Calculated properties

Calculations on Mn3MoTaSi (P6_3mc) (j: 0.6, double counting: fixed, bands: r2scan, kelvin: 600) with r2SCAN+DMFT at 600 K with J = 0.6 eV and a fixed double counting, paramagnetic yield a paramagnetic DMFT band gap of 0.0 eV, a largest long-lived local moment of the paramagnet along a single axis from dynamical mean-field theory of 0.62 Bohr magnetons and a max. local √⟨m_z²⟩ (DMFT) of 1.94 Bohr magnetons.